Computed values

[r2SCAN meta-GGA] Ba4Ru3NbO12 (R-3m): unit cell volume (hexagonal axes, Z = 3) = 825.0 Å³
[r²SCAN+rVV10] RbMg4As2P (P4/mmm): volume of the unit cell (Z = 1) = 199.8 Å³
[CHGNet 0.3.0 (machine-learned potential)] cerium sulfide iodide (Pbca) (remark: doubtful: it relaxed to a cell whose proportions differ from the given one's by over 8%): cell volume (Z = 8) = 751.0 Å³
[r2SCAN meta-GGA] Li5Ca3MnN6 (P2_1/m): unit cell volume (30 atoms) = 354.9 Å³